DFT results

A small electron polaron in T2-MgAl2C2 was studied in r2SCAN (remark: no self-trapped carrier was found), where its polaron self-trapping energy equals 0.00 eV.
cobalt(II) sulfide (CoS) [P4/nmm, #129] was studied in r²SCAN+rVV10, where its L* value equals 74, its a* value equals -4, its color parameter b* equals 4 and its CIELAB chroma equals 6.
Within r²SCAN+rVV10, Sn3WO6 [C2/c, #15] is found to have a C46 of 2.5 GPa.
Within r²SCAN+rVV10, amorphous 43.8Ta2O5–46.2TiO2–6.2Al2O3–3.8La2O3 (mol%) (remark: a learned potential made the glass) is found to have a density ρ of 6.398 g/cm3, a Young's modulus (Y) of 97.958 GPa, a mean coordination of the cations of 5.559, an average nearest-neighbor bond length of 1.976 Å and a formation energy relative to the pure elements of -3.150 eV atom⁻¹.
Within r²SCAN with HSE06 band edges, a ScPd/3C-SiC (110) stack (remark: this method failed its lab check) is found to have an electron injection barrier of 1.13 eV and a hole injection barrier of 1.09 eV.
CB electrons in thallium chlorate (TlClO3) [R3m, #160] was studied in HSE06 + SOC, where its Seebeck coefficient S at T = 900 K and doping concentration 1e+18 cm⁻³ equals -754 uV/K, its Seebeck coefficient S at T = 900 K and doping concentration 1e+19 cm⁻³ equals -556 uV/K, its Seebeck coefficient S at T = 900 K and doping concentration 1e+20 cm⁻³ equals -360 uV/K and its Seebeck coefficient S at T = 900 K and doping concentration 1e+21 cm⁻³ equals -178 uV/K.
Within r2SCAN, BaPdSi2 [Pmmn] is found to have a compression modulus of 66 GPa.
Within r2SCAN, the (110) surface of Nd2US5 [Pnma] (ending in S over 2 S, from the bulk band edges) (remark: 4f levels left out) is found to have an E_vac − E_VBM of 4.77 eV.